Simulation summary

Hf2Co2Zn [P4/mbm] by PBEsol => formation energy -0.35 eV per atom
ordered Ca3As1.5P0.5 [P21/c] by r2SCAN+rVV10 => formation energy -1.31 eV per atom
Sc4IrCu2Zn [R-3m] by r2SCAN => formation energy -0.56 eV per atom
Cs2PdH2 [Pnnm] by r2SCAN+rVV10 => formation energy -0.29 eV per atom
Hf2Ti3Ga4 [P21/c] by r2SCAN => formation energy -0.57 eV per atom
Z-phase TaCrN by PET-OMat-S (machine-learned potential) => formation energy -0.78 eV per atom
CrPd8 [I4/mmm], FM state by PBEsol => formation energy -0.04 eV per atom
Fe3Co2Ga3 [R3m] by r2SCAN => formation energy -0.07 eV per atom
BaLaYSiO3N2 [Fmmm] by r2SCAN => formation energy -2.61 eV per atom
C14H12N2O4SZn [P-1] by r2SCAN+rVV10 => formation energy -0.32 eV per atom
La3PtSe2 [Immm] by r2SCAN+rVV10 => formation energy -1.88 eV per atom
CdPb2Zn2Se5 [R3m] by PBEsol => formation energy -0.44 eV per atom